compound; space group; system; functional; remark; result
NbMo2Si6; C222; -2% biaxial strain in the (001) plane; hybrid DFT (HSE06); -; "average DOS within approximately ±0.2 eV of the Fermi level 0.231 states/eV per atom; energy relative to the unstrained structure 17.02 meV/atom; mean biaxial stress (tension positive) -10.38 GPa"
NaLi2AcBi2; P-3m1; at 300 K; r²SCAN+rVV10; -; "lattice thermal conductivity 4.2 W/(m·K); lattice thermal conductivity without isotope scattering 4.2 W/(m·K); lattice thermal conductivity of a polycrystal with 100 nm grains 2.6 W/(m·K); lattice heat diffusivity 2.9 mm²/s; CV/V 1.44 MJ/(m³ K); heat-capacity-weighted anharmonic linewidth (% of frequency) 1.5"
rhombohedral Ga4IrRh2Sr; #166; -; DFT (r2SCAN); -; bulk elastic modulus 100 GPa
orthorhombic barium metatitanate; -; hole self-trapping; DFT (r2SCAN); By its imaginary polar vibration the perfect crystal would distort at 0 K, and these numbers are for the undistorted form; "polaron stabilization energy 0.31 eV; level energy relative to the VBM (E − E_VBM) 1.18 eV; distortion energy E_dist 0.87 eV; hopping activation energy Ea 0.22 eV"